Task: estimate the r2SCAN meta-GGA result for Ga7N5As2 [R3m].
Answer: unit cell volume (hexagonal axes) 618.3 Å³ and number of atoms in the cell 42

Q: What does r2SCAN meta-GGA give for trigonal BaLuO6Br [P312]?
A: The unit cell volume (Z = 1) is 141.1 Å³ and the volume per atom is 15.68 Å³.

Q: What does DFT (PBEsol) give for rhombohedral La3Zr3Pd8 [R3]?
A: The unit cell volume (hexagonal axes) is 839.9 Å³ and the number of formula units Z is 3.

Q: What does vdW-DF2 give for AlBP2 [Cm]?
A: The unit cell volume is 408.7 Å³ and the number of atoms in the cell is 24.

Task: estimate the r2SCAN meta-GGA result for Sc2GaTe [Cmcm].
Answer: conventional cell volume (16 atoms) 361.6 Å³ and volume per atom 22.60 Å³

Q: What does optB88-vdW give for BaSn2I6 [R-3m]?
A: The unit cell volume (hexagonal axes, Z = 3) is 1212 Å³.

Task: estimate the DFT (PBEsol) result for CoNi2Si6 [P-3m1].
Answer: cell volume V (9 atoms) 114.5 Å³

Task: estimate the r2SCAN meta-GGA result for Hg2Cd3SeS4 [I-4m2].
Answer: conventional cell volume 526.0 Å³, number of formula units Z 2 and volume per atom 26.30 Å³

Task: estimate the r2SCAN+rVV10 result for tetragonal sodium bismuth disulfide [I4_1/amd].
Answer: volume of the conventional unit cell (16 atoms) 366.9 Å³

Q: What does r2SCAN meta-GGA give for monoclinic NaNi4O8 [C2/m]?
A: The volume of the unit cell (Z = 2) is 244.9 Å³.

Q: What does DFT (PBE) give for tetragonal ScAlN2 [P4/mmm]?
A: The cell volume V (4 atoms) is 40.73 Å³.

Task: estimate the PET-OMat-S (machine-learned potential) result for cubic CaAgRhH6 [F-43m].
Answer: volume of the conventional unit cell (Z = 4) 348.9 Å³ and volume per atom 9.691 Å³